First-principles data

| crystal | symmetry | method | result |
|---|---|---|---|
| tetragonal B₂AsSb | #115 | DFT (PBEsol) | conventional cell volume 62.44 Å³; number of formula units Z 1; volume per atom 15.61 Å³ |
| monoclinic Cu₃PSe₂S₂ | #7 | r2SCAN meta-GGA | unit cell volume 299.5 Å³; number of formula units Z 2 |
| CdZnSSe | Pmm2 | r2SCAN meta-GGA | conventional cell volume (4 atoms) 95.73 Å³ |
| rhombohedral magnesium silicon nitride | #160 | PBE+D3(BJ) | cell volume V (hexagonal axes) 131.0 Å³; number of formula units Z 3 |
| orthorhombic ZnTiNiO₄ | #74 | DFT (PBE) | conventional cell volume 303.2 Å³; number of formula units Z 4; volume per atom 10.83 Å³ |
| hexagonal Ta₄AlC₃ | #194 | vdW-DF-cx | unit cell volume (Z = 2) 202.1 Å³ |
| rhombohedral BaPb(CN₂)₂ | #166 | r2SCAN meta-GGA | volume of the conventional unit cell (hexagonal axes) 453.8 Å³; number of atoms in the cell 24 |
| TiNb2O4 | Pm | r2SCAN+U | volume of the conventional unit cell (Z = 5) 417.2 Å³; volume per atom 11.92 Å³ |
| tetragonal Tc₂Al | #139 | r2SCAN meta-GGA | unit cell volume 83.46 Å³; number of atoms in the cell 6 |
| rhombohedral Cd₂Zn₃Se₂Te₃ | #160 | DFT (PBE) | unit cell volume (hexagonal axes) 889.2 Å³; number of formula units Z 3 |
| cubic sodium hexafluoroantimonate | #225 | r2SCAN+rVV10 | unit cell volume 564.2 Å³; number of atoms in the cell 32 |
| BaMgZn2 | R3m | HISS | cell volume (hexagonal axes) 339.0 Å³; number of formula units Z 3 |